Computed values

crystal	space group	theory	remark	result
monoclinic Mg5MnS6	C2/m	r2SCAN	other calculations of this phase find no net moment	net magnetic moment 5.00 μB per formula unit
rhombohedral Mo2RuNiSi2	R3m	PBEsol	another spin order may be lower	magnetic moment 0.77 μB/formula unit
monoclinic V4O9	C2/m	r²SCAN+U+rVV10	the magnetic order is undecided	net moment 2.00 μB/formula unit
MoAlB MAB phase	Cmcm	r2SCAN	-	magnetic moment 0.00 μB per formula unit
trigonal NaLiNiO2	P3m1	PBEsol	another spin order may be lower	net magnetic moment 2.0 μB per formula unit
orthorhombic Al2VO5	Pnnm	r2SCAN	-	net magnetic moment 0.00 μB per formula unit
tetragonal Cd2GeSiAs4	I-4	r2SCAN	-	magnetic moment 0.00 μB/formula unit
tetragonal ErPdAsP	P4/nmm	PBEsol+SOC	another spin order may be lower	total magnetic moment per formula unit 2.27 μB
triclinic CsRb2CrF6	P-1	r²SCAN+U	-	total spin moment 3.0 μB/formula unit
orthorhombic Ta4NiH5	Pbcm	r2SCAN	-	total magnetic moment per formula unit 0.00 μB
orthorhombic NaCrPO4	Fdd2	r²SCAN+U	-	net magnetic moment 0.00 μB per formula unit
FeIrGaGe	F-43m	r2SCAN	-	total spin moment 0.00 μB per formula unit
monoclinic Li2VO2	C2/m	rSCAN	-	net magnetic moment 0.00 μB/formula unit
triclinic Cu2ZnGeTe2S2	P1	r²SCAN+rVV10	-	total magnetic moment per formula unit 0.00 μB
tetragonal VCrC	P4/nmm	r2SCAN	-	net moment 0.00 μB/formula unit
Mg3BN3	P4/mmm	r²SCAN+rVV10	-	magnetic moment 0.00 μB/formula unit